Calculated properties

compound & space group & functional & volume of the unit cell (Z = 1) [Å³] \\
\hline
trigonal Na$_{2}$SrSe$_{2}$ & P$\bar{3}$m1 & BEEF-vdW & 143.5 \\